According to r²SCAN+rVV10, CdSb₄Se₄ (space group P-3m1) has a unit cell volume of 250.4 Å³ and a number of atoms in the cell of 9. According to vdW-DF2, Cs (space group Im-3m) has a unit cell volume (2 atoms) of 214.9 Å³. According to DFT (r2SCAN), Al₃Nb₂Ti₃ (space group Immm) has a unit cell volume of 267.7 Å³, a number of formula units Z of 2 and a volume per atom of 16.73 Å³. At the MACE-MPA-0 (machine-learned potential) level, Bi₂Sc₄La₂S (space group Cm) shows a unit cell volume (Z = 2) of 487.6 Å³. At the r²SCAN+D4 level, Cu₂BiSbS₄ (space group P2₁/m) shows a unit cell volume (Z = 2) of 337.4 Å³. According to RPBE, Mg3ZnTe4 (space group P-43m) has a unit cell volume (8 atoms) of 274.1 Å³. At the r²SCAN+rVV10 level, Li₁₂Cs₂Te₇ (space group P-3) shows a unit cell volume (Z = 1) of 524.8 Å³. At the DFT (r2SCAN) level, Pb₃Zn (space group Fm-3m) shows a unit cell volume of 445.4 Å³ and a number of formula units Z of 4.